First-principles data

crystal	space group	functional	result
LiSi₂As₃	Imm2	r²SCAN	unit cell volume (12 atoms) 258.1 Å³; volume per atom 21.51 Å³
PtZn₂Al	Pmmn	r²SCAN	unit-cell volume (8 atoms) 113.8 Å³; volume per atom 14.22 Å³